## Ti$_3$Ga (I4/mmm)
CHGNet 0.3.0 (machine-learned potential) results
cell volume V (Z = 2): 131.0 Å³

## PbSe (P6$_3$/mmc)
vdW-DF-cx results
cell volume: 118.8 Å³
number of atoms in the cell: 4

## Sr$_2$P$_2$O$_7$ (C2/m)
BEEF-vdW results
conventional cell volume: 336.8 Å³
number of atoms in the cell: 22

## CaBrCl (Pmn2$_1$)
r2SCAN+rVV10 results
unit cell volume (Z = 2): 177.9 Å³

## CuFeSc2O6 (Ibca)
r2SCAN+U results
cell volume (Z = 8): 896.0 Å³

## half-Heusler YPdSb (F-43m)
PET-OMAD-S+D3(BJ) (machine-learned potential) results
volume of the conventional unit cell (12 atoms): 265.9 Å³

## YGa$_3$Al$_2$N$_6$ (Cm)
rev-vdW-DF2 results
unit cell volume: 295.9 Å³
number of atoms in the cell: 24

## Cd$_4$SeTe$_3$ (Pm)
GGA-PBEsol results
cell volume V (8 atoms): 261.3 Å³

## Mg$_2$TiO$_4$ (P-3m1)
rigid-ion Morse (force field) results
volume of the conventional unit cell (Z = 2): 165.1 Å³
volume per atom: 11.79 Å³

## KErS2 (R-3m)
GGA-PBEsol results
remark: not the ground state
cell volume (hexagonal axes): 297.3 Å³
number of formula units Z: 3
volume per atom: 24.77 Å³

## LiNbO3-type ZnSnO$_3$
DFT-LDA results
unit cell volume (hexagonal axes): 331.0 Å³
number of atoms in the cell: 30

## Co$_2$Ni$_2$GeTi (P4mm)
r²SCAN results
remark: doubtful: it relaxed to a cell whose proportions differ from the given one's by over 8%
conventional cell volume: 72.59 Å³
number of atoms in the cell: 6